Task: estimate the PBEsol result for GeV3C3Sn (Pmm2, orthorhombic).
Answer: unit cell volume 114.2 Å³, number of atoms in the cell 8 and volume per atom 14.28 Å³